{"compound": "ZnTeO4", "space_group": "P21/c", "method": "r2SCAN+rVV10", "density ρ [g cm⁻³]": 6.37, "E_hull (compound itself excluded from the hull) [meV atom⁻¹]": -25, "cohesion energy [eV per atom]": 3.92}
{"compound": "amorphous Si28Te72", "method": "r2SCAN+rVV10", "remark": "a learned potential made the glass", "density ρ [g cm⁻³]": 4.55}